{"formula": "K2Na2HfTe4", "sg": "C222", "xc": "r2SCAN", "average electronic part of the relative permittivity": 3.747, "static refractive index n(0) averaged over directions": 1.936}